DFT results

Calculations on MnNp3S6 (space group Cmc2_1) with DFT-r2SCAN yield a volume of the conventional unit cell (40 atoms) of 956.4 Å³ and a volume per atom of 23.91 Å³.